First-principles data

r2SCAN+rVV10 gives Sr(111) bonded to Sc-terminated ScB2(11−21) a work of separation of 1.41 J/m², a work of adhesion (at most twice the metal's surface energy) of 0.86 J/m², a contact angle of 0 degrees and a spacing of 2.28 Å.
r2SCAN+rVV10 predicts that tetragonal La2Pd2O5(110)/tetragonal NiF2(101) has a work of separation of 1.43 J/m², a shortest distance across of 1.96 Å and an interface dipole of -1.46 eV.
r2SCAN+rVV10 gives Fm-3m Pd(111) on Cmcm FeAl6(001) a work of separation of 4.67 J/m², a shortest distance across of 2.40 Å and a contact potential of 0.64 eV.
r2SCAN+rVV10 predicts that tetragonal WSi2(001)/layered antiperovskite Na4OI2(001) (remark: this method failed a lab check: work of separation) has a work of separation of 0.47 J/m².
r2SCAN+rVV10 gives tetragonal WSi2(110)/cubic Pd13Te3(111) a work of separation of 3.58 J/m², a shortest distance across of 2.33 Å and a contact potential of -0.37 eV.
r2SCAN+rVV10 predicts that TiN(001) on ZnO(10−10) (wurtzite structure) (remark: this method failed a lab check: a work of adhesion's change between two substrates) has a work of separation of 1.33 J/m², a work of adhesion (at most twice the metal's surface energy) of 1.33 J/m² and a contact angle of 105 degrees.
r2SCAN+rVV10 gives cubic HfW2(111)/orthorhombic Ag2SeO4(001) (remark: this method failed a lab check: work of separation) a work of separation of 5.84 J/m².
r2SCAN+rVV10 predicts that C40 TaGe2(10-10)/cubic PtAl(110) has a work of separation of 3.61 J/m², a shortest distance across of 2.52 Å and a contact potential of -0.85 eV.
r2SCAN+rVV10 predicts that P31c Si3N4(10-10) on Fd-3m Ge(110) has a work of separation of 1.82 J/m², a shortest distance across of 1.88 Å and an interface dipole of -0.109 eV.
r2SCAN+rVV10 gives Cd(0001) bonded to α-silicon nitride-structured Si3N4(0001) (remark: this method failed its lab check) a work of separation of 0.42 J/m², a work of adhesion (at most twice the metal's surface energy) of 0.42 J/m² and a contact angle of 95 degrees.
r2SCAN+rVV10 gives tetragonal AlGaAs2(100) [zincblende (110)]/rhombohedral NaBiO3(0001) a work of separation of 0.22 J/m², a shortest distance across of 2.85 Å and an interface dipole of 0.55 eV.
r2SCAN+rVV10 predicts that trigonal GeO2(10-10)/orthorhombic Sr3P4(010) has a work of separation of 1.98 J/m², a shortest distance across of 1.68 Å and an interface dipole of 3.70 eV.
r2SCAN+rVV10 gives Fm-3m Na2S(111) on F-43m GaAs(111)A, fit 2 a work of separation of 0.496 J/m², a shortest distance across of 2.69 Å and an interface dipole of -2.25 eV.
r2SCAN+rVV10 predicts that monoclinic Ta2O5(100)/monoclinic Te2O5(001) has a work of separation of 1.24 J/m², a shortest distance across of 2.05 Å and an interface dipole of 0.597 eV.
r2SCAN+rVV10 predicts that pyrochlore Gd2Sn2O7(110)/orthorhombic Gd3GaO6(110) has a work of separation of 1.07 J/m², a shortest distance across of 2.14 Å and an interface dipole of 0.304 eV.
r2SCAN+rVV10 predicts that ferroelectric orthorhombic ZrO2(110)/cubic InAs(110) has a work of separation of 0.73 J/m², a shortest distance across of 2.09 Å and an interface dipole of -1.45 eV.